With r²SCAN, we obtain for B<sub>2</sub>H<sub>2</sub>O<sub>7</sub>P<sub>2</sub> in C2, #5 a volume of the conventional unit cell of 279.2 Å³, a number of formula units Z of 2 and a volume per atom of 10.74 Å³.